First-principles data

compound	space group	functional	r2SCAN gap without the coupling [eV]
Rb3SrZn2F9	P-3m1	r2SCAN	5.45
rubidium yttrium oxide (RbYO₂)	R3̄m, rhombohedral	r2SCAN	4.15
K2HfSe3	C2/m	r2SCAN	2.36
C₅H₈NO₃PS	P2₁/c, monoclinic	r2SCAN	2.66
Tl2TeS8	P-1	r2SCAN	1.37
silver rhodium selenide (AgRhSe₂)	C2/m, monoclinic	r2SCAN	0.29
CsHgTe	Immm	r2SCAN	0.74
lutetium copper oxide (Lu₃CuO₆)	P1̄, triclinic	r2SCAN	0.64
iridium germanide (Ir₄Ge₅)	P4̄c2, tetragonal	r2SCAN	0.22
LiTlZrCl6	P-31c	r2SCAN	3.10
cubic perovskite RbMgF₃	Pm3̄m, cubic	r2SCAN	8.32
rubidium copper tungsten sulfide (RbCuWS₄)	P2₁/m, monoclinic	r2SCAN	1.58
Li₂BrCl	P3m1, trigonal	r2SCAN	5.80
Li₂Cd₂TeO₆	C2/m, monoclinic	r2SCAN	2.34
strontium rhodium fluoride (SrRhF₅)	P2₁/c, monoclinic	r2SCAN	1.95
KCuHgS2	P2/c	r2SCAN	1.77
C₁₂H₁₃BF₂O₄	P1̄, triclinic	r2SCAN	2.82
strontium molybdenum oxide (SrMoO₄)	P2₁/c, monoclinic	r2SCAN	4.65
cobalt scandium chloride (CoScCl₆)	C2, monoclinic	r2SCAN	1.85
potassium thallium calcium bromide (K₃Tl₃CaBr₈)	R3̄m, rhombohedral	r2SCAN	3.95
CsWAsO6	Ima2	r2SCAN	2.75
rubidium lithium scandium chloride (Rb₂LiScCl₆)	Fm3̄m, cubic	r2SCAN	4.23